When C15H16FeO2 (P21) is calculated with r2SCAN+rVV10, the convex hull distance ΔE_hull is 181 meV per atom, the cohesive energy (E_coh) is 4.95 eV per atom and the crystallographic density Dx is 1.60 g/cm³.
We ran r2SCAN meta-GGA on silicon dioxide (I-4) and found that its convex hull distance ΔE_hull is 12 meV per atom, its cohesive energy (E_coh) is 6.46 eV per atom and its crystallographic density Dx is 2.09 g/cm³. In experiments on SiO2 (phase not stated), the density is 2.65 g/cm³ (crystalline). In experiments on SiO2 (α-tridymite), the cohesive energy is 6.3675 eV per atom (0 K).